Calculations on ZrTi2Pd4Sb4 [#6] with r²SCAN yield an elastic stiffness constant C44 of 45.0 GPa, an elastic stiffness constant C55 of 37.7 GPa, an elastic stiffness constant C66 of 40.8 GPa, an elastic stiffness constant C15 of 2.4 GPa, an elastic stiffness constant C25 of 5.9 GPa and an elastic stiffness constant C35 of 2.1 GPa.
Calculations on a Cu self-interstitial (Cu_i) in Cu3PS4 [#31] (at the allowed chemical potentials that minimize its formation energy) with r2SCAN with HSE06 band edges (remark: further charges may be stable) yield a formation energy in the +1 charge state with the Fermi level at the valence band maximum of 0.54 eV, a formation energy in the 0 charge state with the Fermi level at the valence band maximum of 2.06 eV and a formation energy in the -1 charge state with the Fermi level at the valence band maximum of 3.52 eV.